First-principles data

compound & space group & system & theory & result \\
\hline
AlRhRuSi & F-43m & (110) surface plane, slab thickness = 8.3 Å & r2SCAN+D3(BJ) & γ_surf 2.2 J m⁻² \\
MnTi5Te10 & P-1 & - & r2SCAN+rVV10 & electric field gradient V_zz at Mn -2.10 ×10²¹ V/m²; EFG asymmetry parameter η at the Mn site 0.03; absolute value of eQV_zz/h at the manganese nucleus 16.7 MHz; highest ν_NQR(Mn) 5.02 MHz \\